Calculations on rhombohedral MgHgZn$_3$Se$_5$ in R3m with PBEsol (remark: doubtful) yield a lattice thermal conductivity along the c axis at 300 K of 0.786 W/(m K).

Calculations on CuAu-ordered GaAlN2 in P-4m2 (at 12 GPa) with r²SCAN (remark: doubtful: two programs disagree under PBEsol) yield a lattice thermal conductivity along the c axis at 300 K of 160.1 W/(m K).